First-principles data

crystal & space group & system & functional & remark & peak τ-scaled power factor σS²/τ at 300 K [×10¹⁰ W/(m K² s)] & peak τ-scaled power factor σS²/τ at 600 K [×10¹⁰ W/(m K² s)] & peak τ-scaled power factor σS²/τ at 900 K [×10¹⁰ W/(m K² s)] \\
\hline
orthorhombic dipotassium triselenide (K$_{2}$Se$_{3}$) & Cmc2$_{1}$ & free holes & r2SCAN with spin–orbit coupling & The undoped crystal's own electrons and holes change the coefficient by 10 μV/K or more up to 10¹⁹ per cm³ at 900 K, and the second set's often at heavier doping and lower temperature too. Those values, of which some even have their sign reversed, hang on the gap, and on giving electrons and holes the same relaxation time. r2SCAN usually makes a gap too narrow. HSE06 gives these bands a gap of 1.49 eV & 10 & 15 & 17 \\